Task: estimate the r2SCAN+rVV10 result for calcium fluoride (111) (Fm-3m) grown on lithium bromide (100) (Fm-3m).
Answer: work of separation 0.262 J/m², shortest distance across 1.93 Å and interface dipole -0.870 eV

Task: estimate the DFT (r2SCAN) result for boron carbide (B13C2).
Answer: states at the Fermi level per eV per atom of its element (B 2p) 0.22 and states at the Fermi level per eV per atom of its element (C 2p) 0.13

Task: estimate the r2SCAN+rVV10 result for calcium sulfide (100) (Fm-3m) grown on Bi2MoO6(110) (Pca21).
Answer: work of separation 0.666 J/m², shortest distance across 2.28 Å and interface dipole -0.270 eV

Task: estimate the DFT (r2SCAN) result for monoclinic HfZrFeGe2 (space group #12).
Answer: elastic constant (C11) 242 GPa, elastic constant (C12) 122 GPa, elastic constant (C13) 51.8 GPa, elastic constant (C22) 221 GPa, elastic constant (C23) 92.5 GPa and elastic constant (C33) 273 GPa

Q: What does r2SCAN+U give for rhombohedral Zn2TiWO6 (space group #146)?
A: The Neel temperature is 21 K, the mean field temperature is 26 K, the Curie Weiss temperature is -33 K, the magnon bandwidth is 7.6 meV, the fastest magnon speed is 5.3 km/s and the slowest magnon speed is 2.7 km/s.

Q: What does DFT (r2SCAN) give for tetragonal Ca11Re4O24 (space group #80)?
A: The shear modulus is 47.5 GPa, the Young's modulus is 123 GPa, the Poisson ratio is 0.29, the density is 5.27 g/cm³ and the hydrostatic bulk modulus is 92.4 GPa.

Q: What does DFT (r2SCAN) give for Sc4Pd2CuAu (space group R-3m)?
A: The states at the Fermi level is 0.69 per eV per atom.

Q: What does MACE-MPA-0 (machine-learned potential) give for substitutional Al on the Si site in tetragonal Rh3Si (space group #140) (1 in 8)?
A: The substitution energy is 0.2 eV.